Simulation summary

r2SCAN+rVV10 gives the (112) facet of Cu2BeSiS4 in I-4, no. 82 (remark: from the mean of two faces 0.9 eV apart) a surface semi-local DFT ionization potential (IP) of 6.37 eV and a surface χ (semilocal DFT) of 4.26 eV.